First-principles data

r2SCAN+rVV10 predicts that FrYbCoSe3 (Cmcm) has a cell volume V (Z = 4) of 705.8 Å³. r2SCAN+rVV10 predicts that orthorhombic RbTe20Y7 (C222_1, No. 20) has a unit cell volume (112 atoms) of 3573 Å³ and a volume per atom of 31.90 Å³. DFT (LDA) gives rhombohedral Pb2SSe (R-3m, No. 166) a unit cell volume (hexagonal axes) of 308.9 Å³ and a number of formula units Z of 3. DFT-PBEsol gives cubic Ag2AuIn (F-43m, No. 216) a unit cell volume of 285.9 Å³ and a number of formula units Z of 4. DFT-PBEsol gives WMoRh2 (P4/mmm) a conventional cell volume (4 atoms) of 57.40 Å³ and a volume per atom of 14.35 Å³. DFT-PBEsol gives cubic Cl6Cs2PbSn (Fm-3m, No. 225) a unit cell volume (40 atoms) of 1371 Å³. DFT-r2SCAN predicts that monoclinic K2O4Zn3 (C2/c, No. 15) has a volume of the conventional unit cell of 522.0 Å³ and a number of atoms in the cell of 36. PET-OMAD-S (machine-learned potential) predicts that Sc4BiSb3 (Pm-3m) has a volume of the unit cell (8 atoms) of 198.8 Å³. DFT-HSE06 predicts that monoclinic Ge2N8Si3Sn (Pm, No. 6) has a cell volume (14 atoms) of 167.2 Å³. PET-OMAD-S (machine-learned potential) predicts that monoclinic Hf3N5Zr2 (C2/m, No. 12) has a unit cell volume of 230.7 Å³ and a number of formula units Z of 2. DFT-PBE gives tetragonal In2LuZn2 (I4/mmm, No. 139) a cell volume V (10 atoms) of 214.0 Å³. PET-OMat-S (machine-learned potential) gives hexagonal vanadium disilicide a conventional cell volume (Z = 3) of 115.3 Å³.